Simulation summary

La$_{4}$FeCuCo$_{2}$Ge$_{8}$ (Cm, no. 8) by PBEsol => mean distance from Fe to its 5 nearest neighbours 2.358 Å, mean distance from Cu to its 5 nearest neighbours 2.485 Å